Calculated properties

We ran G0W0@HSE06 on AgSnF6 in P-1 (start: HSE06) and found that its HSE06+G0W0 band gap is 5.24 eV, its smallest direct QP gap between same-spin bands from one-shot GW on HSE06 is 5.31 eV, its exchange splitting of the conduction band minimum from G0W0 on top of HSE06 is 2.33 eV and its splitting between majority- and minority-spin valence band edges in HSE06-based G0W0 is 0.09 eV.